DFT results

Within r2SCAN meta-GGA, Au8Zn3Al2 [Cmmm] is found to have a partial DOS of Au 5d states at EF per eV and Au atom of 0.084, a partial DOS of Zn 3d states at EF per eV and Zn atom of 0.007 and a partial DOS of Al 3p states at EF per eV and Al atom of 0.49.

Within r²SCAN+rVV10, AuNb2S6 [C2/m] is found to have a partial DOS of Au 5d states at EF per eV and Au atom of 0.21, a partial DOS of Nb 4d states at EF per eV and Nb atom of 0.39 and a partial DOS of S 3p states at EF per eV and S atom of 0.15.

Ag3Zn7Al [P3m1] was studied in r2SCAN meta-GGA, where its partial DOS of Ag 4d states at EF per eV and Ag atom equals 0.031, its partial DOS of Zn 3d states at EF per eV and Zn atom equals 0.008 and its partial DOS of Al 3p states at EF per eV and Al atom equals 0.32.

MgCuGa5 [P4/mmm] was studied in r2SCAN meta-GGA, where its partial DOS of Cu 3d states at EF per eV and Cu atom equals 0.12, its partial DOS of Ga 4s states at EF per eV and Ga atom equals 0.12 and its partial DOS of Ga 4p states at EF per eV and Ga atom equals 0.27.

Within r2SCAN meta-GGA, FeRh6Pt [P-6m2] is found to have a partial DOS of Fe 3d states at EF per eV and Fe atom of 0.38, a partial DOS of Rh 4d states at EF per eV and Rh atom of 1.13 and a partial DOS of Pt 5d states at EF per eV and Pt atom of 1.04.

LaY3Ga4 [P4/mmm] was studied in r2SCAN meta-GGA, where its partial DOS of La 5d states at EF per eV and La atom equals 0.52, its partial DOS of La 4f states at EF per eV and La atom equals 0.12, its partial DOS of Y 4d states at EF per eV and Y atom equals 0.48, its partial DOS of Ga 4s states at EF per eV and Ga atom equals 0.063 and its partial DOS of Ga 4p states at EF per eV and Ga atom equals 0.27.

HfCrAs2 [P-3m1] was studied in r2SCAN meta-GGA, where its partial DOS of Hf 5d states at EF per eV and Hf atom equals 0.57, its partial DOS of Cr 3d states at EF per eV and Cr atom equals 0.46, its partial DOS of As 4s states at EF per eV and As atom equals 0.015 and its partial DOS of As 4p states at EF per eV and As atom equals 0.13.

Within r2SCAN meta-GGA, anti-ThCr2Si2-type Er2BiO2 is found to have a partial DOS of Er 5d states at EF per eV and Er atom of 0.051, a partial DOS of Bi 6s states at EF per eV and Bi atom of 0.015, a partial DOS of Bi 6p states at EF per eV and Bi atom of 0.39 and a partial DOS of O 2p states at EF per eV and O atom of 0.009.